First-principles data

| Crystal | Symmetry | Theory | Remark | Result |
|---|---|---|---|---|
| bismuth oxyselenide | No. 139 | r2SCAN+SOC | The undoped crystal's own electrons and holes change the coefficient by 10 μV/K or more up to 10¹⁸ per cm³ at 600 K and up to 10¹⁹ at 900 K, and the second set's often at heavier doping and lower temperature too. Those values, of which some even have their sign reversed, hang on the gap, and on giving electrons and holes the same relaxation time. r2SCAN usually makes a gap too narrow. HSE06 gives these bands a gap of 0.82 eV | undoped Seebeck coefficient (600 K) -234 μV/K; undoped Seebeck coefficient (900 K) -165 μV/K |
| Cu2HgSnTe3Se | No. 8 | r2SCAN+SOC | The undoped crystal's own electrons and holes change the coefficient by 10 μV/K or more up to 10²⁰ per cm³ at 300 K, up to 10²⁰ at 600 K and up to 10²⁰ at 900 K, and the second set's often at heavier doping and lower temperature too. Those values, of which some even have their sign reversed, hang on the overlap, and on giving electrons and holes the same relaxation time. r2SCAN can close a real gap. HSE06 gives these bands a gap of 0.15 eV | undoped Seebeck coefficient (third, 300 K) 12 μV/K; undoped Seebeck coefficient (third, 600 K) -1 μV/K; undoped Seebeck coefficient (third, 900 K) -10 μV/K |
| Ca2Mg2GeSi | P4mm | HSE06+SOC | - | undoped Seebeck coefficient (a, 300 K) 208 μV/K; undoped Seebeck coefficient (a, 600 K) 159 μV/K; undoped Seebeck coefficient (a, 900 K) 126 μV/K; undoped Seebeck coefficient (c, 300 K) -959 μV/K; undoped Seebeck coefficient (c, 600 K) -593 μV/K; undoped Seebeck coefficient (c, 900 K) -468 μV/K |
| CaAuBi | No. 216 | HSE06+SOC | - | undoped Seebeck coefficient (300 K) -41 μV/K; undoped Seebeck coefficient (600 K) -65 μV/K; undoped Seebeck coefficient (900 K) -77 μV/K |
| In2GeS4 | No. 62 | r2SCAN+SOC | The undoped crystal's own electrons and holes change the coefficient by 10 μV/K or more up to 10¹⁸ per cm³ at 900 K, and the second set's often at heavier doping and lower temperature too. Those values hang on the gap, and on giving electrons and holes the same relaxation time. r2SCAN usually makes a gap too narrow. HSE06 gives these bands a gap of 1.30 eV | undoped Seebeck coefficient (a, 600 K) -750 μV/K; undoped Seebeck coefficient (a, 900 K) -566 μV/K; undoped Seebeck coefficient (b, 600 K) -249 μV/K; undoped Seebeck coefficient (b, 900 K) -146 μV/K; undoped Seebeck coefficient (c, 600 K) -538 μV/K; undoped Seebeck coefficient (c, 900 K) -448 μV/K |
| MgHg3S4 | P-43m | r2SCAN+SOC | The undoped crystal's own electrons and holes change the coefficient by 10 μV/K or more up to 10¹⁹ per cm³ at 900 K, and the second set's often at heavier doping and lower temperature too. Those values hang on the gap, and on giving electrons and holes the same relaxation time. r2SCAN usually makes a gap too narrow. HSE06 gives these bands a gap of 1.36 eV | undoped Seebeck coefficient (600 K) -462 μV/K; undoped Seebeck coefficient (900 K) -288 μV/K |
| Zr2FePdSb2 | I-42d | r2SCAN+SOC | The undoped crystal's own electrons and holes change the coefficient by 10 μV/K or more up to 10¹⁸ per cm³ at 600 K and up to 10¹⁹ at 900 K, and the second set's often at heavier doping and lower temperature too. Those values, of which some even have their sign reversed, hang on the gap, and on giving electrons and holes the same relaxation time. HSE06 gives these bands a gap of 1.12 eV | undoped Seebeck coefficient (a, 600 K) -41 μV/K; undoped Seebeck coefficient (a, 900 K) -32 μV/K; undoped Seebeck coefficient (c, 600 K) -663 μV/K; undoped Seebeck coefficient (c, 900 K) -458 μV/K |
| TaIrSi | No. 62 | HSE06+SOC | - | undoped Seebeck coefficient (c, 300 K) 2 μV/K; undoped Seebeck coefficient (c, 600 K) 2 μV/K; undoped Seebeck coefficient (c, 900 K) 3 μV/K |
| LiBaP | No. 194 | r2SCAN+SOC | - | undoped Seebeck coefficient (900 K) -214 μV/K |
| LaTiAsO2 | No. 63 | r2SCAN+SOC | The undoped crystal's own electrons and holes change the coefficient by 10 μV/K or more up to 10¹⁹ per cm³ at 300 K, up to 10²⁰ at 600 K and up to 10²⁰ at 900 K, and the second set's often at heavier doping and lower temperature too. Those values, of which some even have their sign reversed, hang on the overlap, and on giving electrons and holes the same relaxation time. r2SCAN can close a real gap. HSE06 gives these bands a gap of 0.04 eV | undoped Seebeck coefficient (a, 300 K) -77 μV/K; undoped Seebeck coefficient (a, 600 K) -86 μV/K; undoped Seebeck coefficient (a, 900 K) -75 μV/K; undoped Seebeck coefficient (b, 300 K) 32 μV/K; undoped Seebeck coefficient (b, 600 K) 20 μV/K; undoped Seebeck coefficient (b, 900 K) 21 μV/K |
| HfP2 | Pnma | HSE06+SOC | - | undoped Seebeck coefficient (300 K) 1 μV/K; undoped Seebeck coefficient (600 K) 2 μV/K; undoped Seebeck coefficient (900 K) 0 μV/K |
| SrBiO3 | P21/c | HSE06+SOC | - | undoped Seebeck coefficient (600 K) -296 μV/K; undoped Seebeck coefficient (900 K) -204 μV/K |
| Be2Si2AsP3 | C2 | r2SCAN+SOC | - | undoped Seebeck coefficient (900 K) 13 μV/K |
| TaNiP2 | No. 62 | r2SCAN+SOC | The undoped crystal's own electrons and holes change the coefficient by 10 μV/K or more up to 10²¹ per cm³ at 300 K, up to 10²¹ at 600 K and up to 10²¹ at 900 K, and the second set's often at heavier doping and lower temperature too. Those values hang on the overlap, and on giving electrons and holes the same relaxation time. r2SCAN can close a real gap | undoped Seebeck coefficient (c, 300 K) 11 μV/K; undoped Seebeck coefficient (c, 600 K) 10 μV/K |
| Ag2CdSiSeS3 | No. 8 | r2SCAN+SOC | The undoped crystal's own electrons and holes change the coefficient by 10 μV/K or more up to 10¹⁸ per cm³ at 900 K, and the second set's often at heavier doping and lower temperature too. Those values hang on the gap, and on giving electrons and holes the same relaxation time. r2SCAN usually makes a gap too narrow. HSE06 gives these bands a gap of 1.85 eV | undoped Seebeck coefficient (best conducting, 900 K) -319 μV/K; undoped Seebeck coefficient (second, 900 K) -545 μV/K; undoped Seebeck coefficient (third, 900 K) -654 μV/K |
| ordered AgInTe0.5Se1.5 | No. 5 | r2SCAN+SOC | The undoped crystal's own electrons and holes change the coefficient by 10 μV/K or more up to 10¹⁸ per cm³ at 600 K and up to 10¹⁹ at 900 K, and the second set's often at heavier doping and lower temperature too. Those values, of which some even have their sign reversed, hang on the gap, and on giving electrons and holes the same relaxation time. r2SCAN usually makes a gap too narrow. HSE06 gives these bands a gap of 0.85 eV | undoped Seebeck coefficient (third, 300 K) -531 μV/K; undoped Seebeck coefficient (third, 600 K) -269 μV/K; undoped Seebeck coefficient (third, 900 K) -186 μV/K |
| ordered InSe0.25S0.75 | No. 31 | HSE06+SOC | - | undoped Seebeck coefficient (a, 900 K) -617 μV/K; undoped Seebeck coefficient (b, 900 K) -474 μV/K; undoped Seebeck coefficient (c, 900 K) -531 μV/K |
| ε-InSe | P-6m2 | HSE06+SOC | - | undoped Seebeck coefficient (a, 600 K) -828 μV/K; undoped Seebeck coefficient (a, 900 K) -559 μV/K; undoped Seebeck coefficient (c, 600 K) -23 μV/K |
| K2CdPb | No. 63 | r2SCAN+SOC | The undoped crystal's own electrons and holes change the coefficient by 10 μV/K or more up to 10¹⁸ per cm³ at 300 K, up to 10²⁰ at 600 K and up to 10²⁰ at 900 K, and the second set's often at heavier doping and lower temperature too. Those values, of which some even have their sign reversed, hang on the gap, and on giving electrons and holes the same relaxation time. r2SCAN usually makes a gap too narrow. HSE06 gives these bands a gap of 0.36 eV | undoped Seebeck coefficient (c, 300 K) -237 μV/K; undoped Seebeck coefficient (c, 600 K) -201 μV/K; undoped Seebeck coefficient (c, 900 K) -187 μV/K |
| orthorhombic SiAs2 | Pbam | HSE06+SOC | - | undoped Seebeck coefficient (a, 900 K) 438 μV/K; undoped Seebeck coefficient (c, 900 K) -624 μV/K |
| CaCu4As2 | No. 166 | HSE06+SOC | - | undoped Seebeck coefficient (300 K) -12 μV/K; undoped Seebeck coefficient (600 K) -21 μV/K; undoped Seebeck coefficient (900 K) -26 μV/K |
| GeSiSe3 | No. 12 | r2SCAN+SOC | The undoped crystal's own electrons and holes change the coefficient by 10 μV/K or more up to 10¹⁸ per cm³ at 900 K, and the second set's often at heavier doping and lower temperature too. Those values hang on the gap, and on giving electrons and holes the same relaxation time. r2SCAN usually makes a gap too narrow. HSE06 gives these bands a gap of 1.55 eV | undoped Seebeck coefficient (best conducting, 600 K) -278 μV/K; undoped Seebeck coefficient (best conducting, 900 K) -200 μV/K; undoped Seebeck coefficient (second, 600 K) -860 μV/K; undoped Seebeck coefficient (second, 900 K) -630 μV/K; undoped Seebeck coefficient (third, 600 K) -768 μV/K; undoped Seebeck coefficient (third, 900 K) -624 μV/K |
| NbOI3 | C2 | HSE06+SOC | - | undoped Seebeck coefficient (900 K) 633 μV/K |
| SrAu2SnSe4 | I222 | r2SCAN+SOC | The undoped crystal's own electrons and holes change the coefficient by 10 μV/K or more up to 10¹⁸ per cm³ at 900 K, and the second set's often at heavier doping and lower temperature too. Those values hang on the gap, and on giving electrons and holes the same relaxation time. r2SCAN usually makes a gap too narrow. HSE06 gives these bands a gap of 1.28 eV | undoped Seebeck coefficient (600 K) -13 μV/K; undoped Seebeck coefficient (900 K) 111 μV/K |